We ran r2SCAN+rVV10 on Ti₂Sc₃K₃O₁₀ [#63] and found that its compression modulus is 85 GPa.